DFT results

Crystal; Symmetry; Theory; Result
BaPd3Ge; Imma, #74; r²SCAN; "average Bader volume per Ba atom 26.2 Å³; average Bader volume per Pd atom 21.7 Å³; average Bader volume per Ge atom 17.6 Å³"
Y4PNS2; P2/m, #10; r²SCAN; "average Bader volume per Y atom 14.8 Å³; average Bader volume per P atom 27.9 Å³; average Bader volume per N atom 18.8 Å³; average Bader volume per S atom 27.1 Å³"
SrPd4Ga8; I4/mmm, #139; r²SCAN; "average Bader volume per Sr atom 17.4 Å³; average Bader volume per Pd atom 18.4 Å³; average Bader volume per Ga atom 15.8 Å³"
MgNi8; I4/mmm, #139; r²SCAN; "average Bader volume per Mg atom 4.7 Å³; average Bader volume per Ni atom 11.8 Å³"
Er6Ni2Sn; Immm, #71; r²SCAN; "average Bader volume per Er atom 21.6 Å³; average Bader volume per Ni atom 24.5 Å³; average Bader volume per Sn atom 40.8 Å³"
Y3RhPt2Zn3; P-62m, #189; r²SCAN; "average Bader volume per Y atom 14.9 Å³; average Bader volume per Rh atom 22.7 Å³; average Bader volume per Pt atom 28.2 Å³; average Bader volume per Zn atom 16.6 Å³"
Cs2WO4; Pnma, #62; r²SCAN; "average Bader volume per Cs atom 36.4 Å³; average Bader volume per W atom 11.8 Å³; average Bader volume per O atom 19.9 Å³"
YScRu; I4mm, #107; r²SCAN; "average Bader volume per Y atom 19.6 Å³; average Bader volume per Sc atom 15.5 Å³; average Bader volume per Ru atom 32.4 Å³"